Simulation summary

DFT-r2SCAN gives SrCa2WO6 in R3 (calculated at 600 K) a cubic forces at classical thermal displacements percent of harmonic of 23, a four phonon percent of heat carrying phonons scattering of 9 and a tunnelling percent of conductivity of 26.
r2SCAN+rVV10 gives HfTa2Te6 in C2/m a formation energy of -0.57 eV per atom.
r2SCAN+rVV10 predicts that Fr2SiP2 in Ibam has an electron effective mass of 0.50 electron masses.
r2SCAN with HSE06 band edges gives F(O) in Ba2Bi2O7 in Imma (8h position, fractional coordinates 0, 0.09, 0.29, at the chemical potentials of the compound's decomposition products) (remark: further charges may be stable) a formation energy with Fermi level at valence band top (charge +1) of -1.18 eV.
DFT-HSE06 gives a randomly mixed alloy of Ag0.375Cu0.625GaS2 in I-42d a theoretical band gap with spin-orbit coupling of 2.07 eV and a theoretical gap bowing of 0.46 eV.
r2SCAN+U predicts that Ba2GaMoO6 in I4/mmm has a vibrational free energy (50 K) of 56 meV/atom, a vibrational free energy (100 K) of 54 meV/atom, a vibrational free energy (200 K) of 44 meV/atom, a vibrational free energy (298 K) of 25 meV/atom, a vibrational free energy (600 K) of -72 meV/atom and a vibrational free energy (1000 K) of -256 meV/atom.
PET-OMat-S (machine-learned potential) predicts that BaEuIrZn6 in P3m1 (remark: doubtful: it relaxed to a cell whose proportions differ from the given one's by over 8%) has a lowest optical phonon at the zone centre (negative if imaginary) of 43.72 cm⁻¹.
DFT-r2SCAN gives Ca3Al2(SeO3)6 in R-3c (calculated at 600 K) a lattice thermal conductivity (a) of 1.9 W/(m K), a lattice thermal conductivity (b) of 1.9 W/(m K) and a lattice thermal conductivity (c) of 1.5 W/(m K).
DFT-r2SCAN gives SrNiSn3 in I4mm a mean phonon frequency (Sr) of 96 cm-1, a mean phonon frequency (Ni) of 172 cm-1 and a mean phonon frequency (Sn) of 108 cm-1.
r2SCAN+U predicts that BaFe2F7 in P-1 has a mean Bader basin volume (Ba) of 23.6 Å³, a mean Bader basin volume (Fe) of 8.4 Å³ and a mean Bader basin volume (F) of 13.5 Å³.
OFR2 gives La5YAu4Ag2 in I4mm a density of states within about 0.4 eV of the Fermi level of 0.919 states/eV per atom.
DFT-r2SCAN gives Ti6MoCo5 in Immm an elastic constant (C11) of 274 GPa, an elastic constant (C12) of 94.1 GPa, an elastic constant (C13) of 110 GPa, an elastic constant (C22) of 293 GPa, an elastic constant (C23) of 94.0 GPa and an elastic constant (C33) of 273 GPa.
r2SCAN+rVV10 gives Rb2CuTaTe4 in Fddd a magnetic moment of 0.00 μB per atom.
r2SCAN+rVV10 with HSE06 band edges predicts that R-3m CdCl2(0001) on F-43m GaAs(111)A, fit 2 has a valence offset (film less substrate) of -4.26 eV and a conduction offset (film less substrate) of -0.707 eV.
DFT-HSE06 gives RbCaCl3 in P4/mbm (keeping the RbSrCl3 lattice) a mean distance to the nearest neighbour of 2.977 Å and a mean distance from the Ca site to its 6 nearest neighbours of 2.821 Å.
r2SCAN+rVV10 predicts that BaMgS2 in Pnma has an elastic constant (C44) of 42.3 GPa, an elastic constant (C55) of 9.2 GPa and an elastic constant (C66) of 26.5 GPa.
DFT (LDA) predicts that ZnS in R3m has a theoretical band gap of 2.46 eV. When ZnS (sphalerite, F-43m) is measured, the band gap is 3.6 eV (at Γ).
HSE06 with spin–orbit coupling predicts that orthorhombic Ru2Si3 has a undoped Seebeck coefficient with scattering by density of states (600 K) of 910 μV/K and a undoped Seebeck coefficient with scattering by density of states (900 K) of 614 μV/K.
r2SCAN+rVV10 predicts that BaO2(001) covered by Sb2S3(100) has a work of separation of 0.321 J/m², a shortest distance across of 2.83 Å and an interface dipole of 0.452 eV.
DFT-r2SCAN gives SrIn2Ga in Amm2 a plasma frequency of 3.92 eV, a rms Fermi velocity of 6.53 ×10⁵ m/s, a resistivity times mean free path of 22.8 ×10⁻¹⁶ Ω m², a lowest plasma frequency of 3.45 eV, a highest plasma frequency of 4.36 eV and a resistivity times mean free path along best axis of 19.7 ×10⁻¹⁶ Ω m².
DFT-r2SCAN predicts that Zr2Rh3Ge in P63/mmc has a mean Bader basin volume (Zr) of 14.1 Å³, a mean Bader basin volume (Rh) of 18.2 Å³ and a mean Bader basin volume (Ge) of 14.8 Å³.
DFT-r2SCAN gives Zr3NbMo4N8 in Pm a density of 8.25 g/cm³, an energy above competing phases of 48 meV/atom, a cohesive energy of 6.42 eV/atom and a states at Fermi level of 0.24 per eV per atom.
DFT-HSE06 predicts that GaBF4 in I-42m has a theoretical band gap of 5.95 eV.
r2SCAN+U gives Ba2YV2F11 in P32 a volume of 14.8 Å³ per atom.
r2SCAN shifted to the HSE06 gap gives Bi24V2O41 in P222 a refractive index at 589 nm (along a) of 2.44, a refractive index at 589 nm (along b) of 2.46 and a refractive index at 589 nm (along c) of 2.41.
DFT-PBEsol predicts that Ba2ZnIn in Fm-3m has a theoretical band gap of 0.00 eV.
DFT-r2SCAN predicts that FeIr3Al2 in P4/mmm has a field gradient Vzz (Fe) of -0.75 ×10²¹ V/m², a field gradient's asymmetry (Fe) of 0.00, a field gradient Vzz (Al) of -0.20 ×10²¹ V/m², a field gradient's asymmetry (Al) of 0.00, a quadrupole coupling size (Al) of 0.700 MHz and a highest NQR line (Al) of 0.210 MHz.
DFT-r2SCAN predicts that Hf2Zn2Sn in Cmmm has a plasma frequency of 3.70 eV, a rms Fermi velocity of 4.66 ×10⁵ m/s, a resistivity times mean free path of 18.2 ×10⁻¹⁶ Ω m², a lowest plasma frequency of 3.47 eV, a highest plasma frequency of 4.09 eV and a resistivity times mean free path along best axis of 17.6 ×10⁻¹⁶ Ω m².
r2SCAN+rVV10 predicts that Bi2Te3(0001) covered by YMg(110) (remark: this method failed a lab check: work of separation) has a work of separation of 1.68 J/m².
r2SCAN+rVV10 gives Ti2IrTe6 in C2/m a field gradient Vzz (Ti) of -4.26 ×10²¹ V/m², a field gradient's asymmetry (Ti) of 0.28, a quadrupole coupling size (Ti) of 25.4 MHz and a highest NQR line (Ti) of 5.41 MHz.
DFT-r2SCAN predicts that BaCu5As3 in Cmcm has a states at the Fermi level of 0.36 per eV per atom.
r2SCAN+rVV10 gives C10H10O5Pb in P-1 a nearest neighbours (H–O) of 0.98 Å, a nearest neighbours (H–C) of 1.08 Å, a nearest neighbours (C–O) of 1.26 Å, a nearest neighbours (C–C) of 1.39 Å and a nearest neighbours (Pb–O) of 2.53 Å.